Compound & Method & First-shell Sn bond distance (max.) [Å] \\
\hline
post-perovskite calcium metastannate & r2SCAN & 2.105 \\